Calculated properties

## Rb3In3SnO8 (R-3m)
r²SCAN shifted to the HSE06 gap results
E_onset (direct absorption, α = 1/μm): 4.16 eV
calculated absorption onset energy minus bandgap: 0.44 eV
E_onset (direct absorption, α = 10/μm): 4.80 eV
coefficient of direct absorption for 589 nm light: 0.00 per μm
ideal solar conversion efficiency of a 0.5 micron thick PV cell without phonon-assisted absorption: 0.0 %

## Cs₈O₁₉Ta₆ (#87)
r²SCAN shifted to the HSE06 gap results
E_onset (direct absorption, α = 1/μm): 5.50 eV
calculated absorption onset energy minus bandgap: 0.47 eV
E_onset (direct absorption, α = 10/μm): 5.62 eV
coefficient of direct absorption for 589 nm light: 0.00 per μm
ideal solar conversion efficiency of a 0.5 micron thick PV cell without phonon-assisted absorption: 0.0 %